PBEsol+DMFT run on FeNi2Te4 [C2/m] finished: electronic heat capacity coefficient γ = 19.908 mJ/(mol K²)
r²SCAN run on CaLaInAl [F-43m, cubic] finished: energy above hull = 114 meV/atom, cohesive energy = 3.45 eV/atom, states at Fermi level = 0.60 per eV per atom, unenhanced Sommerfeld coefficient = 5.64 mJ/(mol K²), density = 4.70 g/cm³